Formula	Symmetry	Case	Functional	Result
Sr5Au2Bi5	C2/m	-	r2SCAN+rVV10	stiffness coefficient c46 -3.1 GPa
NaNb3O8 (sodium triniobate)	P21/c	-	DD-r2SCANH with spin-orbit coupling	computed bandgap 5.28 eV
Cs2AuAs	Cmcm	at 6 GPa	r2SCAN meta-GGA	computed direct band gap 0.934 eV
CrB-type YSi	Cmcm	-	r2SCAN meta-GGA	real dielectric function ε_1(633 nm) 7.3; imaginary permittivity ε″ at 633 nm 15
BaSr2SnO5	Immm	-	r2SCAN meta-GGA	Ba 5p electron count per atom (filled states) 5.9; occupied Ba 5p band centre relative to the VBM -11.26 eV; Sn 5s electron count per atom (filled states) 0.6; occupied Sn 5s band centre relative to the VBM -6.06 eV; Sn 5p electron count per atom (filled states) 0.9; occupied Sn 5p band centre relative to the VBM -3.30 eV
NASICON-type lithium zirconium phosphate	R-3c	-	r2SCAN meta-GGA	mean Bader basin volume V_Bader of Li 4.2 Å3; mean Bader basin volume V_Bader of Zr 10.0 Å3; mean Bader basin volume V_Bader of P 2.8 Å3; mean Bader basin volume V_Bader of O 17.3 Å3
Cs3NaU3Se8	R-3m	-	r2SCAN+rVV10	mean Bader effective charge Q_B of Cs 0.80 e; mean Bader effective charge Q_B of Na 0.85 e; mean Bader effective charge Q_B of U 1.98 e; mean Bader effective charge Q_B of Se -1.15 e
CaAlTiN3	Cc	temperature: 300	Boltzmann equation in the hybrid HSE06	HSE06-BTE ⟨κ_l⟩ at 300 K 16.31 W/(m K); phonon thermal conductivity κ_ph in the direction where it is lowest, from the Boltzmann equation with HSE06 at 300 K 15.25 W/(m K); κ_L anisotropy (max/min) at 300 K from the HSE06 phonon BTE 1.20; average phonon linewidth-to-frequency ratio at 300 K from the Boltzmann transport equation with HSE06 0.86 %; coherence (tunnelling) conductivity normalised to total κ_L at 300 K (HSE06 + BTE) 1.70 %